Calculated properties

Q: What does r2SCAN give for Mo2Tc (space group P-3m1)?
A: The E$_{form}$ is 0.06 eV atom⁻¹.

Q: What does HSE06 give for NaIn$_{3}$P$_{2}$Te$_{2}$ (space group P$\bar{4}$m2, No. 115) (on the lattice of NaIn3P2Se2)?
A: The average nearest-neighbour interatomic distance is 2.602 Å and the mean bond length between the Te site and its 4 nearest neighbours is 2.780 Å.

Task: estimate the r2SCAN+U result for AlCrIrO$_{6}$ (space group P4$_{2}$nm, No. 102).
Answer: E_above_hull 15 meV per atom, crystallographic density D$_{x}$ 6.96 g/cm^3 and formation energy with SOC -2.009 eV atom⁻¹

Q: What does r2SCAN + SOC give for hole-type charge carriers in PbNb$_{3}$S$_{6}$ (space group P6$_{3}$/mcm, No. 193) (remark: The undoped crystal's own electrons and holes change the coefficient by 10 μV/K or more up to 10²¹ per cm³ at 300 K, up to 10²¹ at 600 K and up to 10²¹ at 900 K, and the second set's often at heavier doping and lower temperature too. Those values hang on the overlap, and on giving electrons and holes the same relaxation time. r2SCAN can close a real gap. HSE06 gives these bands no gap)?
A: The Seebeck coefficient at 900 K and a carrier concentration of 1e+18 cm⁻³ is 41 uV/K, the Seebeck coefficient at 900 K and a carrier concentration of 1e+19 cm⁻³ is 40 uV/K, the Seebeck coefficient at 900 K and a carrier concentration of 1e+20 cm⁻³ is 40 uV/K and the Seebeck coefficient at 900 K and a carrier concentration of 1e+21 cm⁻³ is 31 uV/K.

Q: What does r2SCAN give for Hf$_{4}$AlGeC$_{2}$ (space group P$\bar{6}$m2, No. 187)?
A: The ħω_p (intraband, unscreened) is 4.26 eV, the minimum unscreened ħω_p over polarizations is 3.15 eV, the lowest volume plasmon energy E$_{p}$ is 19.51 eV, the localized surface plasmon resonance quality factor −ε$_{1}$/ε$_{2}$ at 633 nm is 0.18, the solar-weighted absorptance of an optically thick sample is 46 % and the luminous transmittance T$_{lum}$ for a 10 nm thin film is 32 %.

Task: estimate the r2SCAN result for ScPd4In3 (space group I4/mmm).
Answer: V$_{zz}$ at the Sc nucleus 0.49 ×10²¹ V/m², quadrupole asymmetry parameter for scandium 0.00, magnitude of the Sc quadrupole coupling constant 2.59 MHz, highest-frequency Sc NQR line 0.555 MHz, V$_{zz}$ at the Pd nucleus 2.24 ×10²¹ V/m² and quadrupole asymmetry parameter for palladium 0.04

Q: What does PBEsol give for GaSc2AlN4 (space group Cm)?
A: The static k value is 50.8.

Q: What does r2SCAN+U give for Th2S3-type Ti2O3 (space group Pnma)?
A: The single-crystal elastic constant C44 is 162 GPa, the single-crystal elastic constant C55 is 130 GPa and the single-crystal elastic constant C66 is 123 GPa.